With PET-MAD-S 1.6 (machine-learned potential), we obtain for InSb-I a volume of the conventional unit cell (8 atoms) of 279.8 Å³.
Calculations on PdGe2 [Cmce, no. 64] with r2SCAN yield a volume of the conventional unit cell of 417.4 Å³ and a number of formula units Z of 8.